Calculations on Sc on Hf's site next to a vacancy of O in HfO2 (Pca21) with DFT-HSE06 (remark: the host may rearrange around Sc_Hf(+1)) yield a binding energy (Fermi level at the host's own trapped hole's level, energy released on pairing) of 0.29 eV.
With DFT-HSE06, we obtain for the F_i–Sn_In complex in bixbyite In2O3 (#206) (remark: Sn_In–F_i(+1) is lower with its parts further apart; F_i(+1) can rearrange into a lower defect; F_i can rearrange into a lower defect) a binding energy (Fermi level at the host's own trapped hole's level, energy released on pairing) of -0.26 eV.
Calculations on the Va_C–P_C complex in 4H-SiC with DFT-HSE06 yield a binding energy ((P_C-Va_C)^3+ from P_C^1+ + Va_C^2+, energy released on pairing) of -0.49 eV, a binding energy ((P_C-Va_C)^2+ from P_C^1+ + Va_C^1+, energy released on pairing) of 0.27 eV, a binding energy ((P_C-Va_C)^1+ from P_C^1+ + Va_C^0, energy released on pairing) of 1.04 eV and a binding energy ((P_C-Va_C)^1- from P_C^1+ + Va_C^2-, energy released on pairing) of 2.01 eV.
With PBE0, we obtain for the O_N–C_Si complex in beta-Si3N4 (remark: C_Si–O_N(-7) can rearrange into a lower defect; the host may rearrange around C_Si–O_N(-7); C_Si–O_N(-7) may not be converged; some electrons of C_Si–O_N(-7) may be the host's own; C_Si(-4) can rearrange into a lower defect; some electrons of C_Si(-4) may be the host's own; C_Si(-4) may not be converged; the host may rearrange around O_N(-3); some electrons of O_N(-3) may be the host's own) a binding energy ((C_Si-O_N)^7- from C_Si^4- + O_N^3-, energy released on pairing) of 0.38 eV.
Calculations on the Si_i–Au_Si complex in diamond cubic Si with DFT-r2SCAN (remark: Au_Si–Si_i(+1) has rearranged away from the named sites) yield a binding energy ((Au_Si-Si_i)^1+ from Au_Si^1- + Si_i^2+, energy released on pairing) of 3.16 eV.
With DFT-r2SCAN, we obtain for the Va_Ga–Ge_Ga complex in α-GaN a binding energy ((Ge_Ga-Va_Ga)^1+ from Ge_Ga^1+ + Va_Ga^0, energy released on pairing) of 0.25 eV, a binding energy ((Ge_Ga-Va_Ga)^0 from Ge_Ga^1+ + Va_Ga^1-, energy released on pairing) of 0.81 eV, a binding energy ((Ge_Ga-Va_Ga)^1- from Ge_Ga^1+ + Va_Ga^2-, energy released on pairing) of 1.16 eV and a binding energy ((Ge_Ga-Va_Ga)^2- from Ge_Ga^1+ + Va_Ga^3-, energy released on pairing) of 1.48 eV.
Calculations on Be on B's site next to Mg on B's site in h-BN (P63/mmc) with DFT-HSE06 (remark: the host may rearrange around Be_B–Mg_B(+1)) yield a binding energy ((Be_B-Mg_B)^1+ from Be_B^0 + Mg_B^1+, energy released on pairing) of 1.01 eV.
With DFT-r2SCAN, we obtain for the Va_O–Va_O complex in hexagonal La2O3 (#164) a binding energy ((Va_O-Va_O)^3+ from Va_O^1+ + Va_O^2+, energy released on pairing) of -0.20 eV, a binding energy ((Va_O-Va_O)^2+ from Va_O^1+ + Va_O^1+, energy released on pairing) of -0.15 eV, a binding energy ((Va_O-Va_O)^1+ from Va_O^0 + Va_O^1+, energy released on pairing) of 0.09 eV and a binding energy ((Va_O-Va_O)^0 from Va_O^0 + Va_O^0, energy released on pairing) of -0.25 eV.
Calculations on the Te_P–S_P complex in zincblende GaP (#216) with DFT-HSE06 (remark: the host may rearrange around S_P–Te_P(0)) yield a binding energy (Fermi energy at the conduction band edge, energy released on pairing) of 0.83 eV and a binding energy (neutral defects, energy released on pairing) of 0.83 eV.
With PBE0, we obtain for the Li_Ga–Be_Ga complex in beta-Ga2O3 (#12) (remark: the host may rearrange around Be_Ga–Li_Ga(+2)) a binding energy ((Be_Ga-Li_Ga)^2+ from Be_Ga^1+ + Li_Ga^1+, energy released on pairing) of 0.58 eV.
With DFT-r2SCAN, we obtain for Mg on Zn's site next to Mg on Zn's site in wurtzite ZnO (P63mc) a binding energy ((Mg_Zn-Mg_Zn)^0 from Mg_Zn^0 + Mg_Zn^0, energy released on pairing) of 0.00 eV.
Calculations on the Va_Y–Ge_Y complex in cubic Y2O3 (#206) with DFT-HSE06 (remark: Ge_Y–v_Y(-4) may not be converged; some electrons of Ge_Y(-3) may be the host's own) yield a binding energy (Fermi energy at the conduction band edge, energy released on pairing) of -1.38 eV.